First-principles data

## Mg2RhAu (P4/mmm)
r²SCAN results
reflectance at 450 nm: 50 %
reflectance at 550 nm: 67 %
reflectance at 633 nm: 74 %
reflectance at 650 nm: 75 %

## Hf3C2N (P-3m1)
r²SCAN results
reflectance at 450 nm: 27 %
reflectance at 550 nm: 25 %
reflectance at 633 nm: 29 %
reflectance at 650 nm: 31 %

## Pd5CdAl4 (P4/mmm)
r²SCAN results
reflectance at 450 nm: 22 %
reflectance at 550 nm: 59 %
reflectance at 633 nm: 80 %
reflectance at 650 nm: 83 %

## Y4Pd3Ag (Pmm2)
r²SCAN results
reflectance at 450 nm: 44 %
reflectance at 550 nm: 53 %
reflectance at 633 nm: 54 %
reflectance at 650 nm: 54 %

## ErCoC2 (Amm2)
r²SCAN results
reflectance at 450 nm: 39 %
reflectance at 550 nm: 34 %
reflectance at 633 nm: 38 %
reflectance at 650 nm: 39 %

## YMg4Ag2 (P42/mnm)
r²SCAN results
reflectance at 450 nm: 65 %
reflectance at 550 nm: 74 %
reflectance at 633 nm: 75 %
reflectance at 650 nm: 74 %

## MgIrIn2 (Cmcm)
r²SCAN results
reflectance at 450 nm: 46 %
reflectance at 550 nm: 52 %
reflectance at 633 nm: 55 %
reflectance at 650 nm: 57 %

## Ca2Rh5Si4 (Fmmm)
r²SCAN results
reflectance at 450 nm: 47 %
reflectance at 550 nm: 51 %
reflectance at 633 nm: 54 %
reflectance at 650 nm: 54 %